Computed values

Within DFT-r2SCAN, CeCrS3 [Pnma] is found to have a VB effective density of states at 300 K of 4.8e+20 per cm³, a spacing between the uppermost valence band and the next one of like spin of 0.00 eV and an energy separation between the spin-up and spin-down valence-band maxima of 0.02 eV.
Within r2SCAN+U, Rb2MoOF5 [I4mm] is found to have a VB effective density of states at 300 K of 1.1e+21 per cm³, a spacing between the uppermost valence band and the next one of like spin of 2.35 eV and an energy separation between the spin-up and spin-down valence-band maxima of 2.46 eV.
KTlNpCl6 [P-31c] was studied in r2SCAN+rVV10, where its VB effective density of states at 300 K equals 3.1e+20 per cm³, its spacing between the uppermost valence band and the next one of like spin equals 0.00 eV and its energy separation between the spin-up and spin-down valence-band maxima equals 0.42 eV.
CoMn(PO4)2 [P1] was studied in r2SCAN+U, where its VB effective density of states at 300 K equals 1.1e+20 per cm³, its spacing between the uppermost valence band and the next one of like spin equals 0.72 eV and its energy separation between the spin-up and spin-down valence-band maxima equals 0.80 eV.
C16H12Cl2CoN8 [P-1] was studied in r2SCAN+rVV10, where its VB effective density of states at 300 K equals 2.6e+20 per cm³, its spacing between the uppermost valence band and the next one of like spin equals 0.08 eV and its energy separation between the spin-up and spin-down valence-band maxima equals 0.47 eV.
Within DFT-r2SCAN, Na2LiNpO4 [P2/m] is found to have a VB effective density of states at 300 K of 1.9e+21 per cm³, a spacing between the uppermost valence band and the next one of like spin of 0.47 eV and an energy separation between the spin-up and spin-down valence-band maxima of 1.68 eV.
CsAg2CeBr6 [R3] was studied in r2SCAN+U, where its VB effective density of states at 300 K equals 3.2e+20 per cm³, its spacing between the uppermost valence band and the next one of like spin equals 0.00 eV and its energy separation between the spin-up and spin-down valence-band maxima equals 0.00 eV.
K2LiUBr6 [Fm-3m] was studied in r2SCAN+U, where its VB effective density of states at 300 K equals 1.4e+21 per cm³, its spacing between the uppermost valence band and the next one of like spin equals 0.00 eV and its energy separation between the spin-up and spin-down valence-band maxima equals 2.40 eV.
Within r2SCAN+rVV10, C12H8Br2CoN4 [Pnnm] is found to have a VB effective density of states at 300 K of 3.5e+20 per cm³, a spacing between the uppermost valence band and the next one of like spin of 0.00 eV and an energy separation between the spin-up and spin-down valence-band maxima of 0.01 eV.
GaMo4Se8 [Imm2] was studied in DFT-r2SCAN, where its VB effective density of states at 300 K equals 2.2e+20 per cm³, its spacing between the uppermost valence band and the next one of like spin equals 0.08 eV and its energy separation between the spin-up and spin-down valence-band maxima equals 0.14 eV.
La7VO7Se5 [Cmcm] was studied in DFT-r2SCAN, where its VB effective density of states at 300 K equals 3.5e+20 per cm³, its spacing between the uppermost valence band and the next one of like spin equals 0.00 eV and its energy separation between the spin-up and spin-down valence-band maxima equals 0.41 eV.
Li4Mn3Fe3Sb2O16 [P1] was studied in r2SCAN+U, where its VB effective density of states at 300 K equals 1e+20 per cm³, its spacing between the uppermost valence band and the next one of like spin equals 0.17 eV and its energy separation between the spin-up and spin-down valence-band maxima equals 0.73 eV.